Compound & Space group & Theory & Result \\
\hline
CuMoO$_{4}$ & C2/c & rVV10 & unit-cell volume 291.2 Å³; number of formula units Z 4 \\
SrAg$_{5}$ & F$\bar{4}$3m & MS-PBEl & unit-cell volume 503.3 Å³; number of atoms in the cell 24 \\
RuIn$_{15}$As$_{16}$ & I$\bar{4}$3m & r²SCAN+rVV10 & unit-cell volume 1772 Å³; number of formula units Z 2 \\
spinel CuNi$_{2}$S$_{4}$ & - & r²SCAN+rVV10 & unit-cell volume 859.6 Å³; number of formula units Z 8 \\
Cs$_{5}$K$_{3}$S$_{2}$Se$_{2}$ & Cm & r²SCAN & unit-cell volume 1047 Å³; number of atoms in the cell 24 \\
SiO$_{2}$ & P6$_{3}$22 & PBEsol+D3(BJ) & unit-cell volume 176.2 Å³; number of formula units Z 4 \\
KLiS & P6$_{3}$/mmc & r²SCAN+D3(BJ)-ATM & unit-cell volume 133.3 Å³; number of atoms in the cell 6 \\
Ta$_{3}$GaB$_{3}$ & Imm2 & r²SCAN & unit-cell volume 171.3 Å³; number of formula units Z 2 \\
ZnCrF$_{5}$ & C2/c & r²SCAN+U & unit-cell volume (Z = 4) 339.6 Å³ \\
Zr2RhPd5 & Pbam & r²SCAN & unit-cell volume (16 atoms) 253.4 Å³ \\
rock-salt LiH & - & vdW-DF-cx & unit-cell volume 66.00 Å³; number of atoms in the cell 8 \\
GdNiAl$_{3}$ & I4mm & MACE-MPA-0 (machine-learned potential) & unit-cell volume (10 atoms) 181.7 Å³ \\
GdGa$_{2}$AlO$_{6}$ & R3 & MACE-MPA-0 (machine-learned potential) & unit-cell volume (hexagonal axes) 319.9 Å³; number of formula units Z 3 \\
Li$_{2}$In$_{2}$Te$_{3}$S & C2 & r²SCAN+rVV10 & unit-cell volume 476.8 Å³; number of atoms in the cell 16; volume per atom 29.80 Å³ \\
SrLaCuIn & F-43m & r²SCAN-L & unit-cell volume 467.4 Å³; number of atoms in the cell 16; volume per atom 29.21 Å³ \\
RbIBr$_{4}$ & C2/c & r²SCAN+rVV10 & unit-cell volume 849.8 Å³; number of formula units Z 4 \\
NdCoGa & Pnma & r²SCAN & unit-cell volume 233.4 Å³; number of atoms in the cell 12 \\
Zr$_{2}$Co$_{3}$Al & R$\bar{3}$m & PET-OMat-S (machine-learned potential) & unit-cell volume (hexagonal axes, 18 atoms) 259.2 Å³; volume per atom 14.40 Å³ \\
Cs$_{2}$SnI$_{6}$ double perovskite & - & r²SCAN0 & unit-cell volume (36 atoms) 1643 Å³ \\
NaLiTa$_{2}$S$_{6}$ & Cmmm & r²SCAN & unit-cell volume 406.6 Å³; number of atoms in the cell 20 \\
W$_{3}$MoS$_{2}$Se$_{6}$ & Pm & GFN1-xTB (tight binding) & unit-cell volume 221.9 Å³; number of atoms in the cell 12; volume per atom 18.50 Å³ \\
Zr$_{5}$HgIn$_{4}$ & P4/mmm & r²SCAN & unit-cell volume (10 atoms) 217.6 Å³ \\
LuFe$_{2}$ & Fd$\bar{3}$m & GGA-PBEsol & unit-cell volume (24 atoms) 344.3 Å³; volume per atom 14.35 Å³ \\
Sr$_{2}$MgMoO$_{6}$ & Fm$\bar{3}$m & MACE-MPA-0 (machine-learned potential) & unit-cell volume 512.4 Å³; number of atoms in the cell 40; volume per atom 12.81 Å³ \\
Pd$_{4}$Pt$_{4}$Bi & I4/mmm & r²SCAN & unit-cell volume (Z = 2) 287.8 Å³; volume per atom 15.99 Å³ \\
GaAlSb$_{2}$ & P2/m & PET-OMat-S (machine-learned potential) & unit-cell volume 245.0 Å³; number of formula units Z 2 \\
Co$_{5}$RuGe$_{2}$Si & Amm2 & r²SCAN & unit-cell volume 215.2 Å³; number of atoms in the cell 18 \\
CsRb$_{2}$TaSe$_{4}$ & I$\bar{4}$2m & optB88-vdW & unit-cell volume 595.9 Å³; number of formula units Z 2 \\
HfTa$_{2}$Si$_{2}$ & P4/mbm & MACE-MPA-0 (machine-learned potential) & unit-cell volume (Z = 2) 161.7 Å³; volume per atom 16.17 Å³ \\
KLi$_{2}$P & R3m & r²SCAN & unit-cell volume (hexagonal axes) 282.3 Å³; number of formula units Z 3; volume per atom 23.52 Å³ \\
TaAuCu & P-6m2 & HSE & unit-cell volume 46.29 Å³; number of atoms in the cell 3 \\
CH$_{7}$P$_{7}$O$_{4}$ & Pc & PET-OMat-S+D3(BJ) (machine-learned potential) & unit-cell volume 535.9 Å³; number of atoms in the cell 38 \\